{"formula": "TaIr intermetallic", "sg": "Cmcm", "xc": "DFT-PBEsol", "volume of the conventional unit cell [Å³]": 129.0, "number of atoms in the cell": 8}
{"formula": "cadmium gallium oxide (CdGa10O16)", "sg": "R3m", "xc": "DFT-r2SCAN", "volume of the conventional unit cell (hexagonal axes) [Å³]": 869.1, "number of formula units Z": 3}